Calculated properties

Formula, Symmetry, Theory, Result, experiment
iron gallium fluoride FeGaF5, #12, r²SCAN+U, shear modulus 38.6 GPa; tensile modulus 92.7 GPa; transverse contraction ratio 0.20; crystallographic density Dx 4.18 g cm⁻³; K 41.3 GPa; universal anisotropic index 3.9, -
Mn3O4 (trimanganese tetroxide), #57, r²SCAN+U, shear modulus 66.3 GPa; tensile modulus 175 GPa; transverse contraction ratio 0.32; crystallographic density Dx 5.32 g cm⁻³; K 157 GPa; universal anisotropic index 1.2, "bulk modulus = 166.6 GPa (high-pressure marokite type, powder, isothermal, zero-pressure value from 10-39 GPa data, derivative assumed 4, static compression); Mn3O4 (hausmannite, I41/amd): density = 4.873 g/cm³ (293 K, X-ray density)"
Zr-Bi compound Zr4Bi3, #220, DFT (r2SCAN), shear modulus 52.3 GPa; tensile modulus 133 GPa; transverse contraction ratio 0.27; crystallographic density Dx 9.59 g cm⁻³; K 97.8 GPa; universal anisotropic index 0.40, -
hafnium niobium oxide HfNb3O6, #148, DFT (r2SCAN), shear modulus 69.5 GPa; tensile modulus 181 GPa; transverse contraction ratio 0.30; crystallographic density Dx 6.58 g cm⁻³; K 152 GPa; universal anisotropic index 0.81, -
TiIrGa5, P4/mmm, DFT (r2SCAN), shear modulus 41.5 GPa; tensile modulus 112 GPa; transverse contraction ratio 0.35; crystallographic density Dx 8.64 g cm⁻³; K 122 GPa; universal anisotropic index 0.54, -
Mg6TaO8, Cmme, DFT (r2SCAN), shear modulus 93 GPa; tensile modulus 234 GPa, -
indium chromium oxide In2Cr3O8, #12, r²SCAN+U, shear modulus 66.3 GPa; tensile modulus 178 GPa; transverse contraction ratio 0.34; crystallographic density Dx 5.88 g cm⁻³; K 185 GPa; universal anisotropic index 0.73, -
Ag5ScSe4, C2/m, DFT (r2SCAN), shear modulus 13.9 GPa; tensile modulus 38.8 GPa; transverse contraction ratio 0.40; crystallographic density Dx 7.04 g cm⁻³; K 61.8 GPa; universal anisotropic index 1.9, -
Ni8IrS8, Fm-3m, DFT (r2SCAN), shear modulus 60.1 GPa; tensile modulus 157 GPa; transverse contraction ratio 0.31; crystallographic density Dx 6.15 g cm⁻³; K 138 GPa; universal anisotropic index 0.06, -
ZrSi2, Pnma, DFT (r2SCAN), shear modulus 89.0 GPa; tensile modulus 213 GPa; transverse contraction ratio 0.20; crystallographic density Dx 4.80 g cm⁻³; K 116 GPa; universal anisotropic index 0.61, "ZrSi2 (Cmcm): Young's modulus = 268 GPa (293 K), Poisson's ratio = 0.22; ZrSi2 (orthorhombic, Cmcm): density = 4.88 g/cm³ (theoretical density)"
Ba-Rh-Ag compound Ba6Rh2Ag, #162, DFT (r2SCAN), shear modulus 7.4 GPa; tensile modulus 19.4 GPa; transverse contraction ratio 0.31; crystallographic density Dx 4.68 g cm⁻³; K 16.9 GPa; universal anisotropic index 0.46, -
barium strontium arsenide BaSr2As2, #164, DFT (r2SCAN), shear modulus 17 GPa; tensile modulus 42 GPa, -
WC-type ZrSe, -, DFT (r2SCAN), shear modulus 77 GPa; tensile modulus 193 GPa, -
Ti2FeNi13Zn8Ga2Al4, Amm2, DFT (r2SCAN), shear modulus 49 GPa; tensile modulus 132 GPa, -
SrB4O6F2, #2, DFT (r2SCAN), shear modulus 24.5 GPa; tensile modulus 56.2 GPa; transverse contraction ratio 0.15; crystallographic density Dx 2.77 g cm⁻³; K 11.1 GPa; universal anisotropic index 21, -
cesium iron oxide Cs4FeO3, #2, r²SCAN+U+rVV10, shear modulus 9.7 GPa; tensile modulus 26.1 GPa; transverse contraction ratio 0.35; crystallographic density Dx 5.10 g cm⁻³; K 29.2 GPa; universal anisotropic index 1.2, -
Y6Rh2AuTe3, C2/m, r²SCAN+rVV10, shear modulus 30.5 GPa; tensile modulus 79.8 GPa; transverse contraction ratio 0.31; crystallographic density Dx 6.84 g cm⁻³; K 68.4 GPa; universal anisotropic index 1.2, -
Pt-Sn compound PtSn2, #58, DFT (r2SCAN), shear modulus 26.1 GPa; tensile modulus 71.2 GPa; transverse contraction ratio 0.36; crystallographic density Dx 10.2 g cm⁻³; K 77.5 GPa; universal anisotropic index 2.8, -
SeF, #1, r²SCAN+rVV10, shear modulus 6.4 GPa; tensile modulus 16.4 GPa; transverse contraction ratio 0.29; crystallographic density Dx 4.01 g cm⁻³; K 10.5 GPa; universal anisotropic index 4.5, -
zirconium cobalt iridium antimonide Zr2CoIrSb2, #6, DFT (r2SCAN), shear modulus 79.3 GPa; tensile modulus 203 GPa; transverse contraction ratio 0.28; crystallographic density Dx 9.40 g cm⁻³; K 152 GPa; universal anisotropic index 0.03, -
strontium gallium tin silicide Sr3Ga2SnSi, #44, DFT (r2SCAN), shear modulus 32.0 GPa; tensile modulus 77.1 GPa; transverse contraction ratio 0.20; crystallographic density Dx 4.50 g cm⁻³; K 43.1 GPa; universal anisotropic index 0.15, -
Sr-Ir-Ag-Al compound Sr2IrAgAl4, #38, DFT (r2SCAN), shear modulus 34.4 GPa; tensile modulus 85.3 GPa; transverse contraction ratio 0.24; crystallographic density Dx 5.28 g cm⁻³; K 52.7 GPa; universal anisotropic index 0.81, -
ScTe (scandium monotelluride), #194, DFT (r2SCAN), shear modulus 34 GPa; tensile modulus 88 GPa, -
CsCl-type HfOs, -, DFT (r2SCAN), shear modulus 131 GPa; tensile modulus 332 GPa, -
Cs6K7, P63/mmc, DFT (r2SCAN), shear modulus 1.3 GPa; tensile modulus 3.3 GPa; transverse contraction ratio 0.28; crystallographic density Dx 1.40 g cm⁻³; K 2.5 GPa; universal anisotropic index 0.32, -
yttrium indium oxide Y5In2O2, #74, DFT (r2SCAN), shear modulus 35.3 GPa; tensile modulus 91.4 GPa; transverse contraction ratio 0.29; crystallographic density Dx 5.50 g cm⁻³; K 74.2 GPa; universal anisotropic index 0.31, -
Sc-Ag-Sn compound ScAgSn2, #123, DFT (r2SCAN), shear modulus 20.0 GPa; tensile modulus 55.1 GPa; transverse contraction ratio 0.38; crystallographic density Dx 7.50 g cm⁻³; K 75.8 GPa; universal anisotropic index 1.2, -
silver indium tin telluride AgInSnTe4, #82, r²SCAN+rVV10, shear modulus 14.9 GPa; tensile modulus 38.3 GPa; transverse contraction ratio 0.28; crystallographic density Dx 5.93 g cm⁻³; K 29.4 GPa; universal anisotropic index 0.94, -
Nb-Cu compound Nb2Cu, #69, DFT (r2SCAN), shear modulus 41.9 GPa; tensile modulus 116 GPa; transverse contraction ratio 0.38; crystallographic density Dx 8.67 g cm⁻³; K 155 GPa; universal anisotropic index 1.8, -
Cr3Si (trichromium silicide), #223, DFT (r2SCAN), shear modulus 160 GPa; tensile modulus 353 GPa, "shear modulus = 137 GPa, Young's modulus = 351 GPa"
Pd6Zn2P, P-62m, DFT (r2SCAN), shear modulus 25.7 GPa; tensile modulus 73.1 GPa; transverse contraction ratio 0.42; crystallographic density Dx 10.2 g cm⁻³; K 151 GPa; universal anisotropic index 18, -
silver vanadium telluride AgV4Te8, #216, r²SCAN+rVV10, shear modulus 18.2 GPa; tensile modulus 48.9 GPa; transverse contraction ratio 0.34; crystallographic density Dx 6.53 g cm⁻³; K 51.8 GPa; universal anisotropic index 0.02, -